Q: What does r2SCAN+SOC give for In4PN2Sb (space group P-4m2)?
A: The unit cell volume is 176.3 Å³, the number of formula units Z is 1 and the volume per atom is 22.04 Å³.

Task: estimate the SevenNet-0 (machine-learned potential) result for In5P3As2 (space group I-4m2).
Answer: unit cell volume 549.7 Å³ and number of atoms in the cell 20

Q: What does DFT (PBEsol) give for CdZn7S4Se4 (space group P3m1)?
A: The unit cell volume (16 atoms) is 342.2 Å³.

Q: What does PET-OMat-S (machine-learned potential) give for Cu4AgCl5 (copper silver chloride) (space group Immm)?
A: The unit cell volume is 360.2 Å³ and the number of formula units Z is 2.

Task: estimate the rev-vdW-DF2 result for TlHgF2 (space group C2/m).
Answer: unit cell volume 342.9 Å³ and number of formula units Z 4

Q: What does PET-MAD-S 1.6 (machine-learned potential) give for Sc2SnN (space group P63/mmc)?
A: The unit cell volume (Z = 2) is 133.3 Å³.

Task: estimate the r2SCAN+U result for vanadyl dichloride (VOCl2) (space group Imm2).
Answer: unit cell volume 158.1 Å³, number of atoms in the cell 8 and volume per atom 19.76 Å³

Task: estimate the r2SCAN+rVV10 result for Ba4AsSe2 (space group Cmcm).
Answer: unit cell volume (28 atoms) 1087 Å³ and volume per atom 38.83 Å³

Task: estimate the SevenNet-l3i5 (machine-learned potential) result for TaMo5 (space group P2/m).
Answer: unit cell volume 97.29 Å³, number of formula units Z 1 and volume per atom 16.21 Å³

Q: What does r2SCAN meta-GGA give for GeAs (space group R3m)?
A: The unit cell volume (hexagonal axes, Z = 6) is 303.6 Å³.

Q: What does r2SCAN meta-GGA give for Ru6CoRh intermetallic (space group Pm-3)?
A: The unit cell volume (8 atoms) is 109.3 Å³.

Task: estimate the r2SCAN meta-GGA result for Rb2Zr(AsO4)2 (space group P-3).
Answer: unit cell volume (13 atoms) 239.5 Å³

Task: estimate the DFT (PBEsol) result for Pd4GeSi (space group P-6).
Answer: unit cell volume (18 atoms) 258.1 Å³

Q: What does r2SCAN meta-GGA give for IrPd6Ge (iridium palladium germanide) (space group Fm-3m)?
A: The unit cell volume (Z = 4) is 471.0 Å³.

Q: What does DFT (PBEsol) give for Cu2ZnSnSe2S2 (space group P1)?
A: The unit cell volume is 168.3 Å³ and the number of formula units Z is 1.

Task: estimate the LAK result for VGa intermetallic (space group Cmmm).
Answer: unit cell volume (4 atoms) 57.11 Å³

Task: estimate the MACE-MPA-0 (machine-learned potential) result for Al2Cu intermetallic (space group P2/m).
Answer: unit cell volume 87.04 Å³ and number of formula units Z 2

Task: estimate the optB88-vdW result for V5ReRu4 (space group P4/mmm).
Answer: unit cell volume (Z = 1) 137.4 Å³ and volume per atom 13.74 Å³

Task: estimate the PET-OMat-S (machine-learned potential) result for TiNb2Si6 (titanium niobium silicide) (space group C222).
Answer: unit cell volume (Z = 2) 262.9 Å³

Q: What does r2SCAN meta-GGA give for NiPdAlGe2 (nickel palladium aluminum germanide) (space group P3m1)?
A: The unit cell volume (5 atoms) is 76.95 Å³ and the volume per atom is 15.39 Å³.

Q: What does r2SCAN meta-GGA give for Lu3Y4Pd4 intermetallic (space group I4/mmm)?
A: The unit cell volume (Z = 2) is 522.1 Å³.

Task: estimate the revPBE result for TaNbC2 (space group P4/mmm).
Answer: unit cell volume (4 atoms) 45.45 Å³

Q: What does PET-OMat-S (machine-learned potential) give for Ca2Co4B4ON (space group Cmmm)?
A: The unit cell volume is 248.4 Å³, the number of formula units Z is 2 and the volume per atom is 10.35 Å³.

Q: What does r2SCAN meta-GGA give for HfTiNb2Ge2 (hafnium titanium niobium germanide) (space group I4mm)?
A: The unit cell volume (12 atoms) is 211.2 Å³.

Q: What does DFT (PBE) give for AuYSe2 (gold yttrium selenide) (space group P3m1)?
A: The unit cell volume (4 atoms) is 111.5 Å³.

Q: What does r2SCAN meta-GGA give for Ba3(BO3)2 (space group R-3c)?
A: The unit cell volume (hexagonal axes, 66 atoms) is 1061 Å³.

Task: estimate the r2SCAN meta-GGA result for Hf4AgCu intermetallic (space group P4/mmm).
Answer: unit cell volume (6 atoms) 117.0 Å³

Task: estimate the r2SCAN meta-GGA result for Ti2GaN (titanium gallium nitride) (space group P63/mmc).
Answer: unit cell volume 103.2 Å³ and number of formula units Z 2

Q: What does optB88-vdW give for CaS2O6 (space group R3)?
A: The unit cell volume (hexagonal axes, 27 atoms) is 424.1 Å³.

Q: What does r2SCAN meta-GGA give for LaMnHfTiO6 (space group P2/c)?
A: The unit cell volume (Z = 4) is 489.6 Å³.

Q: What does DFT (PBEsol) give for AlIn2Ga9N12 (aluminum indium gallium nitride) (space group Cm)?
A: The unit cell volume is 571.9 Å³ and the number of formula units Z is 2.

Task: estimate the r2SCAN+rVV10 result for WRh3As5 (tungsten rhodium arsenide) (space group P21/m).
Answer: unit cell volume 1225 Å³ and number of atoms in the cell 72